According to r2SCAN+U+rVV10, NaW2O2Br6 [Imm2] has a net moment per formula unit of 0.00 μB.

According to DFT-r2SCAN, Cu3MoO6 [P1] has a magnetic moment per formula unit of 0.00 μB.

At the r2SCAN+rVV10 level, rhombohedral BiInO2 [R-3m] shows a net moment of 0.00 μB per formula unit.

At the vdW-DF-C09 level, orthorhombic FeCoNi2 [Pmm2] (remark: another spin order may be lower) shows a total spin moment of 5.42 μB per formula unit.